First-principles data

We ran MACE-MPA-0 (machine-learned potential) on Li₂MnBr₅ (No. 8) and found that its unit cell volume is 503.9 Å³ and its number of formula units Z is 2.
When Cs2SnBr3I3 (Fmm2) is calculated with DFT-LDA, the unit cell volume (36 atoms) is 1308 Å³.
We ran DFT (PBE) on MgLiBi (No. 216) and found that its unit cell volume (12 atoms) is 281.9 Å³.
When Ca3Ga4Sn2 (C2/m) is calculated with DFT (PBEsol), the unit cell volume (Z = 2) is 432.0 Å³.
We ran r2SCAN meta-GGA on ThCo₃ (No. 62) and found that its unit cell volume (16 atoms) is 262.7 Å³ and its volume per atom is 16.42 Å³.
We ran r2SCAN+U on ScIrMo₆O₁₆ (No. 71) and found that its unit cell volume (Z = 2) is 549.1 Å³ and its volume per atom is 11.44 Å³.
We ran r2SCAN meta-GGA on Ba₃Sc₂Cr₂As₂O₅ (No. 139) and found that its unit cell volume (28 atoms) is 502.6 Å³.
We ran r2SCAN meta-GGA on Ni5Hg (Cmmm) (remark: doubtful) and found that its unit cell volume (12 atoms) is 144.6 Å³.
When FeAu₃F₇ (No. 65) is calculated with PET-OMat-S (machine-learned potential) (remark: doubtful: it relaxed to a cell whose proportions differ from the given one's by over 8%), the unit cell volume (22 atoms) is 414.0 Å³.
We ran CHGNet 0.3.0 (machine-learned potential) on MoIr₃ (No. 194) and found that its unit cell volume is 117.6 Å³ and its number of atoms in the cell is 8.
When Li₃Y₂ScS₆ (No. 12) is calculated with r2SCAN meta-GGA, the unit cell volume (Z = 2) is 470.9 Å³.
We ran SevenNet-0 (machine-learned potential) on Mn₇Fe (No. 139) and found that its unit cell volume (Z = 2) is 172.7 Å³ and its volume per atom is 10.79 Å³.
We ran r2SCAN meta-GGA on Ag₆SiO₄(SeO₄) (No. 141) and found that its unit cell volume is 894.1 Å³ and its number of atoms in the cell is 64.
We ran LAK on antiperovskite Ca₃PbO and found that its unit cell volume is 117.0 Å³ and its number of formula units Z is 1.
We ran MACE-MPA-0 (machine-learned potential) on La₂PtCu (No. 38) and found that its unit cell volume is 203.7 Å³ and its number of atoms in the cell is 8.
When ZrNbAl (No. 194) is calculated with WC, the unit cell volume (Z = 2) is 110.4 Å³.